nitrosonium hexafluoroarsenate ((NO)(AsF$_{6}$)) [No. 199] by r²SCAN+rVV10 → bulk modulus 28 GPa
Ti$_{3}$W [No. 225] by r²SCAN → wavelength of the dip in reflectivity 520 nm, dip reflectivity R$_{dip}$ 45 %
Y$_{3}$RhB$_{7}$ [No. 63] by r²SCAN → EFG tensor eigenvalue V$_{zz}$ for Rh -2.10 ×10²¹ V/m², η$_{Q}$(Rh) 0.08
KAgCeBr6 [P-31c] by r²SCAN+rVV10 → average volume per atom 34.7 Å³/atom